DFT results

- MnVO3(AsO4) [P1], transition: Néel: PBE force theorem paramagnetic Curie temperature θp (force theorem) -111 K
- LiMnAs [P4/nmm], transition: Néel: PBE force theorem paramagnetic Curie temperature θp (force theorem) -2583 K, magnon bandwidth W (force theorem) 141 meV, force-theorem magnon velocity 32.1 km s⁻¹
- YMnGe [P4/nmm], transition: Néel: PBE force theorem paramagnetic Curie temperature θp (force theorem) 32 K
- YFe2Co3 [P6/mmm], transition: Curie: PBE force theorem paramagnetic Curie temperature θp (force theorem) 1725 K, magnon bandwidth W (force theorem) 725 meV, spin-wave stiffness D from the magnetic force theorem 662 meV Å²